A-type scandium oxide; rigid-ion Morse (force field); cell volume (Z = 1): 58.74 Å³
TaTi₃Ge₂ in I4mm; r²SCAN+D3(BJ)-ATM; cell volume (Z = 2): 191.5 Å³
CePdGa₆ in P4/mmm; r²SCAN; unit cell volume: 149.8 Å³; number of atoms in the cell: 8
MoRuAl in P6̄m2; GGA-PBEsol; unit cell volume (Z = 1): 43.11 Å³
Ru₃As₂ in P3̄m1; r²SCAN; volume of the unit cell: 76.41 Å³; number of atoms in the cell: 5
wurtzite gallium phosphide in P6₃mc; PET-MAD-S 1.6 (machine-learned potential); unit cell volume: 80.95 Å³; number of atoms in the cell: 4; volume per atom: 20.24 Å³
HfZrTiNi₂Pd₂As₄ in Pm; r²SCAN; unit cell volume: 180.8 Å³; number of formula units Z: 1
Li₅AgIn₂Al₄Se₁₂ in I4̄; r²SCAN+D3(BJ); unit cell volume: 1151 Å³; number of atoms in the cell: 48
SrPd₂InSi in P4/nmm; r²SCAN; unit cell volume: 206.3 Å³; number of atoms in the cell: 10
AgCdHgAlS₄ in Ama2; GGA-PBEsol; unit-cell volume: 735.0 Å³; number of formula units Z: 4; volume per atom: 22.97 Å³
Np₂O₂BrCl in P4mm; r²SCAN; unit-cell volume: 117.5 Å³; number of formula units Z: 1; volume per atom: 19.59 Å³
stishovite (silica) in P4₂/mnm; GGA-PBE; cell volume V: 48.23 Å³; number of formula units Z: 2
cesium acetylide (Cs₂C₂) in P6̄2m; r²SCAN; volume of the unit cell: 383.0 Å³; number of atoms in the cell: 12
radium oxide (RaO) in P6₃/mmc; r²SCAN-L; volume of the conventional unit cell (4 atoms): 90.52 Å³
RuFe in Cmmm; DFT-LDA; unit cell volume: 49.10 Å³; number of formula units Z: 2
ScAu₂ in I4/mmm; r²SCAN; volume of the conventional unit cell (6 atoms): 109.8 Å³